Computed values

1. C14H14CdCl2N2O4 (space group P-1): r2SCAN+rVV10 number of electrons in occupied 2p states per C atom 2.7, centroid of the occupied C 2p PDOS (E_VBM = 0) -4.95 eV, number of electrons in occupied 2p states per O atom 4.7, centroid of the occupied O 2p PDOS (E_VBM = 0) -4.03 eV, number of electrons in occupied 3p states per Cl atom 5.7, centroid of the occupied Cl 3p PDOS (E_VBM = 0) -2.25 eV